Formula  Symmetry  System  Functional  Remark  Result
CsTaB2O6  Pmn21  Ti on Ta's site  HSE06 hybrid DFT  further charges may be stable  transition level ε(+/0) measured from the VBM 1.30 eV; transition level ε(+/0) measured down from the CBM 3.63 eV; transition level ε(0/-) measured from the VBM 1.36 eV; transition level ε(0/-) measured down from the CBM 3.57 eV; transition level ε(-/2-) measured from the VBM 4.88 eV; transition level ε(-/2-) measured down from the CBM 0.05 eV
a-Ta2O5  -  Cu dopant on a Ta site, average over sites  HSE06 hybrid DFT  this method failed its lab check; a learned potential made the glass; often metastable  transition level ε(-/2-) measured from the VBM 2.26 eV; transition level ε(-/2-) measured down from the CBM 2.62 eV
InAlSb2  R3m  C dopant on a Sb site, 3a (0, 0, 0.62)  HSE06 hybrid DFT  -  transition level ε(0/-) measured from the VBM 0.03 eV; transition level ε(0/-) measured down from the CBM 1.13 eV
luzonite-type InGa3P4  P-43m  Si dopant on a Ga site  DD-RSH-CAM  -  transition level ε(+/0) measured from the VBM 2.13 eV; transition level ε(+/0) measured down from the CBM 0.02 eV